Calculated properties

With DFT (r2SCAN), we obtain for triclinic KSbIF₃ (space group P1̄, No. 2) an electron DOS effective mass of 1.9 mₑ, a NC (300 K) of 6.7e+19 cm⁻³, an energy difference between the first and second conduction bands of 0.10 eV, a hole mass of 3.6 mₑ, a valence band DOS mass of 6.3 mₑ and an effective density of states in the valence band at 300 K of 4e+20 cm⁻³. With DFT (r2SCAN), we obtain for orthorhombic In₄GaP₄As (space group Imm2, No. 44) an average electron effective mass of 0.08 mₑ. With r²SCAN+rVV10, we obtain for rhombohedral La₈AsSe₄S₃ (space group R3̄m, No. 166) an ε1 at 633 nm of -0.74 and a dielectric loss factor ε″ at 633 nm wavelength of 1.9. With r²SCAN+rVV10, we obtain for orthorhombic mercury beryllium telluride HgBeTe₂ (space group Pna2₁, No. 33) a bulk modulus B0 of 51 GPa.